Simulation summary

Compound  Space group  System  Functional  Remark  Result
Rb2Ag2CaBr6  C2/m, no. 12  -  r2SCAN+rVV10  -  formation enthalpy -1.5 eV atom⁻¹
Fe4Pt15Cu  P4/mmm, no. 123  -  r²SCAN  -  formation enthalpy -0.3 eV atom⁻¹
Li4CrTaO6  C2, no. 5  -  r2SCAN+U  -  ΔE_hull 11 meV/atom; theoretical density 5.45 g cm⁻³; E_form (SOC) -2.648 eV atom⁻¹
InAl4Sb5  Imm2, no. 44  -  r²SCAN  signs depend on the cell's orientation  second-harmonic generation coefficient d32 89.9 pm/V; second-harmonic generation coefficient d31 -84.4 pm/V; second-harmonic generation coefficient d33 2.07 pm/V
PtSeS  P21/m, no. 11  -  HSE  -  clamped-ion dielectric permittivity ε(∞) 15.1; n 3.88; refractive index anisotropy (Δn) 1.148; sub-bandgap reflectance 0.348; high-frequency polarizability α∞ 11.9 Å³ per formula unit
SrPd2SiP  I4mm  on the lattice of SrPd2GeP  PET-OMAD-S (machine-learned potential)  -  lowest optical phonon frequency at Γ (imaginary shown as negative) 94.38 1/cm
Cr3Se4  P-1, no. 2  neutral Se vacancy (V_Se) (4-fold site), cell size N_atoms = 28  AM05  -  density of states N(E) averaged over approximately EF ± 0.4 eV 0.465 states/eV per atom; spin polarization around the Fermi energy -0.62 %; net spin magnetic moment per cell 0.105 μB; largest atomic spin magnetic moment 3.417 μB
C10H10Br4N2Pt  C2/m, no. 12  -  r2SCAN+D3(BJ)  -  conduction-band effective mass 2.94 m_0
IrGa on diamond(001)  -  -  r2SCAN with HSE06 band edges  this method failed its lab check  Ec − EF at the interface 4.67 eV; EF − Ev at the interface 0.63 eV
SrLaMg2Co  P4/mmm, no. 123  -  r²SCAN  -  Néel temperature 154 K; TMF 201 K; θCW -109 K; magnon energy bandwidth 255 meV; maximum magnon propagation speed 110 km/s
Ba2Zn4GaSn3  P-4m2, no. 115  -  r²SCAN  -  imaginary part of the interband dielectric function at 3 eV 18; imaginary part of the interband dielectric function at 5 eV 5.4
PuIr2Si2  P4/nmm  -  r²SCAN  -  maximum local spin magnetic moment μ_spin within a sphere 4.75 μB
TaNbC2  P63/mmc  (10-10) surface  r²SCAN  -  vacuum work function 3.4 eV
ZrFeS2  Pmma  -  r²SCAN  not the ground state  density of states N(E) averaged over approximately EF ± 0.2 eV 0.407 states/eV per atom; spin polarization around the Fermi energy -47.92 %; largest atomic spin magnetic moment 3.057 μB
Zr2RuPd (110)  P4/mmm, no. 123  9.1 Å thick film  HSE  -  vacuum work function 4.0 eV
Pm-3n W(100) on I4/mmm SrO2(001)  -  -  r2SCAN+rVV10  this method failed a lab check: work of separation  work of separation (WoS) 6.41 J/m2
Ca2Rh5InAs2  P4/mbm, no. 127  -  r²SCAN  -  Rh–As nearest-neighbor distance 2.44 Å; Ca–As nearest-neighbor distance 2.80 Å; Rh–In nearest-neighbor distance 2.84 Å
Ag2CuIn4  C2/m, no. 12  -  r2SCAN-L  -  calculated energy gap 0.0 eV
Mg3(BO3)2  Pnnm  -  r²SCAN  -  vibrational free energy at 50 K 100 meV/atom; vibrational free energy at 100 K 99 meV/atom; vibrational free energy at 200 K 95 meV/atom; vibrational free energy at 298 K 85 meV/atom; vibrational free energy at 600 K 25 meV/atom; vibrational free energy at 1000 K -105 meV/atom
Pd2AgTe4  Fd-3m, no. 227  Bi atom occupying an Ag lattice site (Bi_Ag), 1 of 8 replaced  GGA-PBEsol  doubtful  substitution energy E_sub 0.4 eV
Na2Mn(SeO4)2·2H2O  P21/c, no. 14  -  r2SCAN+U  -  average spin moment per Mn atom including induced moments 5 μB
Mg3Al2Si3O12  Ia-3d  Sc on Mg's site  HSE  -  donor level (0/1+) above Ev 5.81 eV; donor level (0/1+) below Ec 1.24 eV
LiAl3SiSb2  P3m1, no. 156  -  a fit to the RPA's screening (on r2SCAN's bands)  -  range-separation parameter 1.14 Å⁻¹
non-crystalline Ge42S24Te22Se12  -  -  r2SCAN+rVV10  a learned potential made the glass  density (d) 4.407 g cm⁻³; elastic modulus 24.403 GPa; mean coordination number 2.850; mean bond length 2.464 Å; formation energy per atom -0.105 eV atom⁻¹
YNiSi2  R-3m, no. 166  -  r²SCAN  -  imaginary part of the interband dielectric function at 0.5 eV 11; imaginary part of the interband dielectric function at 0.75 eV 15; imaginary part of the interband dielectric function at 1 eV 13; imaginary part of the interband dielectric function at 1.25 eV 13; imaginary part of the interband dielectric function at 1.5 eV 14; imaginary part of the interband dielectric function at 2 eV 16
NiRhGa2  P4/mmm, no. 123  -  r²SCAN  -  bare Drude plasma energy 6.36 eV; minimum principal-axis bare plasma energy ħω_p,min 5.18 eV; lowest plasmon excitation energy 17.93 eV; fraction of incident sunlight absorbed by an opaque specimen 42 %; daylight transmittance of a 10 nm film 30 %; spectral width of the indefinite-permittivity range 0.00 eV
SrWON2  P1, no. 1  mobile holes (h⁺)  HSE06 + spin-orbit coupling  -  thermopower at 600 K for a doping level of 1e+18 cm⁻³ 670 uV/K; thermopower at 600 K for a doping level of 1e+19 cm⁻³ 472 uV/K; thermopower at 600 K for a doping level of 1e+20 cm⁻³ 276 uV/K; thermopower at 600 K for a doping level of 1e+21 cm⁻³ 95 uV/K
LaRuSiN  P4/nmm  -  r²SCAN  -  imaginary part of the interband dielectric function at 0.5 eV 27; imaginary part of the interband dielectric function at 0.75 eV 46; imaginary part of the interband dielectric function at 1 eV 20; imaginary part of the interband dielectric function at 1.25 eV 11; imaginary part of the interband dielectric function at 1.5 eV 6.8; imaginary part of the interband dielectric function at 2 eV 8.7
RbCd3V3O11  P21/c  -  r²SCAN  -  2p orbital population per O atom (occupied states) 4.9; VBM-referenced center of mass of the occupied O 2p partial DOS -2.01 eV
ZrAgAl  Cmcm, no. 63  -  r²SCAN  -  shortest Al–Al distance 2.59 Å; Ag–Al nearest-neighbor distance 2.67 Å; Zr–Ag nearest-neighbor distance 2.89 Å
Sc4Pt3Ga  R-3m, no. 166  -  r²SCAN  -  compression modulus 130 GPa
Si4GeC3  P-43m, no. 215  biaxially strained by +1.6% in the (001) plane, cell otherwise fixed  r²SCAN  -  lowest optical phonon frequency at Γ (imaginary shown as negative) 216.3 1/cm